* Cs3Au5Te4 (space group C2/m): r2SCAN+rVV10 magnetic moment 0.00 μB per atom
* YZrBi (space group I4/mmm, tetragonal): r2SCAN+rVV10 formation energy from the elements -0.71 eV/atom
* TlTaSe3 (space group P63mc, hexagonal): r2SCAN+rVV10 calculated density 7.70 g/cm³, E_compound − E_competing phases 54 meV per atom, cohesive energy Ec 4.47 eV/atom, DOS at the Fermi level 0.13 per eV per atom
* ThZrSe6 (space group Pm, monoclinic): HSE06+D3 theoretical band gap 1.38 eV
* LiMg2In2 (space group R-3m, rhombohedral): r2SCAN+rVV10, for the best-conducting or the mean polarisation first plasmon energy Ep (best-conducting or mean polarisation) 11.25 eV
* OsIr3PtBe3 (space group P4mm, tetragonal): time-dependent r2SCAN energy loss at the strongest EEL peak by time-dependent density functional theory 29.5 eV
* Zr3CN2 (space group P-3m1, trigonal): DFT-PBEsol formation energy from the elements -1.65 eV/atom
* beryllium molybdate (BeMoO4) (space group I-4, tetragonal): r2SCAN+U theoretical band gap 4.50 eV